Computed values

Task: estimate the PBEsol result for Mg5ZnTe6 (P-31m) (-1% [0001] uniaxial strain).
Answer: lowest Γ-point phonon frequency excluding acoustic modes (imaginary reported as negative) 46.65 1/cm